Calculated properties

HSE06 + SOC gives electrons in BaZn2Si2O7 (Cmcm) a S (300 K, doping 1e+18 cm⁻³) of -383 μV/K, a S (300 K, doping 1e+19 cm⁻³) of -194 μV/K and a S (300 K, doping 1e+20 cm⁻³) of -58 μV/K.
r²SCAN+rVV10 predicts that Y₅C₂I₉ (P2₁/c) has an average volume of yttrium atoms by Bader partitioning of 15.8 Å³, an average volume of carbon atoms by Bader partitioning of 16.5 Å³ and an average volume of iodine atoms by Bader partitioning of 47.3 Å³.